At the r2SCAN+rVV10 level, orthorhombic Cs2KScBi2 (space group #72) shows a cesium electric field gradient (Vzz) of 5.16 ×10²¹ V/m², an asymmetry parameter of the electric field gradient at Cs of 0.90, a Cs quadrupolar coupling constant CQ (absolute value) of 0.428 MHz, a highest nuclear quadrupole resonance frequency of cesium of 0.084 MHz, a potassium electric field gradient (Vzz) of -2.81 ×10²¹ V/m² and an asymmetry parameter of the electric field gradient at K of 0.31.

According to r2SCAN+rVV10, orthorhombic La2AuGaTe5 (space group #36) has a gallium electric field gradient (Vzz) of -2.54 ×10²¹ V/m², an asymmetry parameter of the electric field gradient at Ga of 0.99, a Ga quadrupolar coupling constant CQ (absolute value) of 10.5 MHz and a highest nuclear quadrupole resonance frequency of gallium of 6.04 MHz.

According to r2SCAN+rVV10, Rb3Mg2PaSe6 (space group C2/m) has a magnesium electric field gradient (Vzz) of 0.106 ×10²¹ V/m², an asymmetry parameter of the electric field gradient at Mg of 0.49, a Mg quadrupolar coupling constant CQ (absolute value) of 0.508 MHz, a highest nuclear quadrupole resonance frequency of magnesium of 0.146 MHz, a protactinium electric field gradient (Vzz) of 9.70 ×10²¹ V/m² and an asymmetry parameter of the electric field gradient at Pa of 0.04.

According to r2SCAN+U, Rb2KCeBr6 (space group P21/c) has a rubidium electric field gradient (Vzz) of -1.62 ×10²¹ V/m², an asymmetry parameter of the electric field gradient at Rb of 0.86, a Rb quadrupolar coupling constant CQ (absolute value) of 5.22 MHz, a highest nuclear quadrupole resonance frequency of rubidium of 2.91 MHz, a potassium electric field gradient (Vzz) of 0.37 ×10²¹ V/m² and an asymmetry parameter of the electric field gradient at K of 0.72.

According to DFT (r2SCAN), tetragonal Rh2AuIn (space group #123) has a rhodium electric field gradient (Vzz) of -1.80 ×10²¹ V/m² and an asymmetry parameter of the electric field gradient at In of 0.00.

According to DFT (r2SCAN), Ba6IrPdAg2 (space group R3) has a palladium electric field gradient (Vzz) of -0.43 ×10²¹ V/m², an asymmetry parameter of the electric field gradient at Pd of 0.00, a Pd quadrupolar coupling constant CQ (absolute value) of 6.80 MHz and a highest nuclear quadrupole resonance frequency of palladium of 2.04 MHz.

According to DFT (r2SCAN), MnAu6In (space group C2/m) has a manganese electric field gradient (Vzz) of 0.80 ×10²¹ V/m², an asymmetry parameter of the electric field gradient at Mn of 0.20, a Mn quadrupolar coupling constant CQ (absolute value) of 6.38 MHz, a highest nuclear quadrupole resonance frequency of manganese of 1.90 MHz, an indium electric field gradient (Vzz) of -3.09 ×10²¹ V/m² and an asymmetry parameter of the electric field gradient at In of 0.54.

According to r2SCAN+rVV10, orthorhombic RbAg2AsS4 (space group #23) has a rubidium electric field gradient (Vzz) of 0.42 ×10²¹ V/m², an asymmetry parameter of the electric field gradient at Rb of 0.85, a Rb quadrupolar coupling constant CQ (absolute value) of 1.35 MHz, a highest nuclear quadrupole resonance frequency of rubidium of 0.754 MHz, a silver electric field gradient (Vzz) of -13.5 ×10²¹ V/m² and an asymmetry parameter of the electric field gradient at Ag of 0.35.